| compound | symmetry | theory | result |
|---|---|---|---|
| Li<sub>2</sub>Ni<sub>4</sub>Si<sub>4</sub>O<sub>13</sub> | P-1, no. 2 | r²SCAN+U | shear elastic modulus 61 GPa; Young's modulus E 158 GPa |
| SrPdIn3 | I4mm | DFT (r2SCAN) | shear elastic modulus 19.5 GPa; Young's modulus E 52.7 GPa; lateral contraction ratio ν 0.35; mass per unit volume 6.95 g cm⁻³; B 56.3 GPa; universal anisotropy index A^U 0.66 |
| Co5Ir3 | C2/c | DFT (r2SCAN) | shear elastic modulus 115 GPa; Young's modulus E 301 GPa |
| Mg<sub>3</sub>Co<sub>2</sub>Ru | Fd-3m, no. 227 | DFT (r2SCAN) | shear elastic modulus 47 GPa; Young's modulus E 119 GPa |
| ullmannite-type NiSbSe | - | r²SCAN+rVV10 | shear elastic modulus 56 GPa; Young's modulus E 142 GPa |
| CoPt<sub>3</sub>Ge<sub>4</sub> | Pm, no. 6 | DFT (r2SCAN) | shear elastic modulus 72.0 GPa; Young's modulus E 187 GPa; lateral contraction ratio ν 0.30; mass per unit volume 12.5 g cm⁻³; B 152 GPa; universal anisotropy index A^U 0.23 |
| Ti<sub>2</sub>ReHg | P4/mmm, no. 123 | r²SCAN+rVV10 | shear elastic modulus 76 GPa; Young's modulus E 197 GPa |
| Ta2Nb3C4 | C2/m | DFT (r2SCAN) | shear elastic modulus 169 GPa; Young's modulus E 417 GPa; lateral contraction ratio ν 0.24; mass per unit volume 10.4 g cm⁻³; B 261 GPa; universal anisotropy index A^U 0.19 |
| BiScO<sub>3</sub> | Pnma, no. 62 | DFT (r2SCAN) | shear elastic modulus 76.2 GPa; Young's modulus E 197 GPa; lateral contraction ratio ν 0.29; mass per unit volume 7.67 g cm⁻³; B 160 GPa; universal anisotropy index A^U 0.05 |
| C<sub>13</sub>H<sub>9</sub>ClO<sub>2</sub> | P-1, no. 2 | r²SCAN+rVV10 | shear elastic modulus 4.3 GPa; Young's modulus E 11.5 GPa; lateral contraction ratio ν 0.34; mass per unit volume 1.53 g cm⁻³; B 11.7 GPa; universal anisotropy index A^U 2.4 |
| ZnRuO4 | Cmmm | DFT (r2SCAN) | shear elastic modulus 70 GPa; Young's modulus E 186 GPa |
| Y6RhZn5 | Cmmm | DFT (r2SCAN) | shear elastic modulus 37.0 GPa; Young's modulus E 94.7 GPa; lateral contraction ratio ν 0.28; mass per unit volume 6.04 g cm⁻³; B 71.9 GPa; universal anisotropy index A^U 0.27 |
| Ag<sub>2</sub>ZnIn<sub>2</sub>S<sub>5</sub> | Cm, no. 8 | r²SCAN+rVV10 | shear elastic modulus 17 GPa; Young's modulus E 47 GPa |
| Ac<sub>3</sub>Bi<sub>2</sub>Ga<sub>3</sub>O<sub>12</sub> | Ia-3d, no. 230 | DFT (r2SCAN) | shear elastic modulus 53 GPa; Young's modulus E 139 GPa |
| Sc<sub>3</sub>Mg<sub>2</sub>Ni<sub>2</sub> | Cmmm, no. 65 | DFT (r2SCAN) | shear elastic modulus 30.0 GPa; Young's modulus E 77.9 GPa; lateral contraction ratio ν 0.30; mass per unit volume 3.67 g cm⁻³; B 63.5 GPa; universal anisotropy index A^U 2.1 |
| Ba<sub>3</sub>NbV<sub>2</sub>O<sub>9</sub> | Cm, no. 8 | r²SCAN+U | shear elastic modulus 103 GPa; Young's modulus E 253 GPa; lateral contraction ratio ν 0.23; mass per unit volume 6.40 g cm⁻³; B 157 GPa; universal anisotropy index A^U 0.09 |